Formula; Symmetry; System; Theory; Remark; Result
clinosafflorite (CoAs₂); -; P-for-As substitution, lattice site 4e (0.16, 0.13, 0.83), growth environment where the defect forms most readily; r2SCAN with HSE06 band edges; -; formation energy in the 0 charge state with the Fermi level at the valence band maximum 0.31 eV
rock-salt SrTe; Fm-3m; Li at an interstitial site, at the allowed chemical potentials that minimize its formation energy; r2SCAN+rVV10 with HSE06 band edges; -; "formation energy in the +1 charge state with the Fermi level at the valence band maximum -1.59 eV; formation energy in the 0 charge state with the Fermi level at the valence band maximum 0.81 eV"
KTbS2; R-3m; interstitial H, in the growth that favours it most; r2SCAN+rVV10 with HSE06 band edges; -; "formation energy in the +1 charge state with the Fermi level at the valence band maximum 0.08 eV; formation energy in the -1 charge state with the Fermi level at the valence band maximum 4.14 eV"
CrVO4-type InPO4; Cmcm; N on O's site, site 8g at 0.24 0.47 0.25, in the growth that favours it most; r2SCAN with HSE06 band edges; -; "formation energy in the 0 charge state with the Fermi level at the valence band maximum 2.36 eV; formation energy in the -1 charge state with the Fermi level at the valence band maximum 4.69 eV"
rhombohedral YBiO₃; R3c; Fe-for-Y substitution, at the allowed chemical potentials that minimize its formation energy; r2SCAN with HSE06 band edges; further charges may be stable; formation energy in the -3 charge state with the Fermi level at the valence band maximum 11.03 eV
monoclinic InSe; -; Se vacancy, at the allowed chemical potentials that minimize its formation energy; r2SCAN+rVV10 with HSE06 band edges; -; "formation energy in the +2 charge state with the Fermi level at the valence band maximum 0.09 eV; formation energy in the +1 charge state with the Fermi level at the valence band maximum 0.77 eV; formation energy in the 0 charge state with the Fermi level at the valence band maximum 1.18 eV"
orthorhombic SrSnO₃; Pnma; Sr vacancy, at the allowed chemical potentials that minimize its formation energy; r2SCAN with HSE06 band edges; -; "formation energy in the +4 charge state with the Fermi level at the valence band maximum 4.07 eV; formation energy in the +2 charge state with the Fermi level at the valence band maximum 3.33 eV; formation energy in the +1 charge state with the Fermi level at the valence band maximum 3.94 eV; formation energy in the -1 charge state with the Fermi level at the valence band maximum 5.26 eV; formation energy in the -2 charge state with the Fermi level at the valence band maximum 6.59 eV"
cubic IrPS; P2₁3; Ir vacancy, at the allowed chemical potentials that minimize its formation energy; r2SCAN with HSE06 band edges; further charges may be stable; formation energy in the -3 charge state with the Fermi level at the valence band maximum 8.67 eV
monoclinic Sr₂RhSbO₆; P2₁/c; Sb vacancy, at the allowed chemical potentials that minimize its formation energy; r2SCAN with HSE06 band edges; -; formation energy in the -5 charge state with the Fermi level at the valence band maximum 11.46 eV
SrMgB2O5; P21/c; La on Sr's site, in the growth that favours it most; r2SCAN with HSE06 band edges; -; "formation energy in the +1 charge state with the Fermi level at the valence band maximum -3.74 eV; formation energy in the 0 charge state with the Fermi level at the valence band maximum 1.86 eV; formation energy in the -1 charge state with the Fermi level at the valence band maximum 7.02 eV"
orthorhombic InAsS₃; Cmc2₁; S vacancy, Wyckoff position 4a at (0, 0.08, 0.34), chemical potentials most favourable to the defect; r2SCAN+rVV10 with HSE06 band edges; further charges may be stable; "formation energy in the +2 charge state with the Fermi level at the valence band maximum -0.31 eV; formation energy in the 0 charge state with the Fermi level at the valence band maximum 1.68 eV; formation energy in the -1 charge state with the Fermi level at the valence band maximum 2.77 eV; formation energy in the -2 charge state with the Fermi level at the valence band maximum 3.86 eV"
rhombohedral ZnGa₄As₄S; R3m; Ga antisite on the Zn site, at the allowed chemical potentials that minimize its formation energy; r2SCAN with HSE06 band edges; further charges may be stable; "formation energy in the +1 charge state with the Fermi level at the valence band maximum -0.25 eV; formation energy in the -1 charge state with the Fermi level at the valence band maximum 2.17 eV"